* C14H8Cl2CuO4 (P2_1/c, No. 14): HSE06 maximum absolute local magnetic moment on Cu (atomic-sphere integration) 0.73 Bohr magnetons
* NaAgGa2O4 (P-3m1, No. 164): HSE06 calculated minimum vertical gap between the valence and conduction bands 4.08 eV, calculated band gap including spin-orbit coupling 2.80 eV, D_calc 6.23 g/cc, energy relative to competing phases 25 meV atom⁻¹